Calculated properties

Co2Sn3 (space group P63/mmc) was studied in r2SCAN meta-GGA, where its unit cell volume equals 188.4 Å³, its number of atoms in the cell equals 10 and its volume per atom equals 18.84 Å³.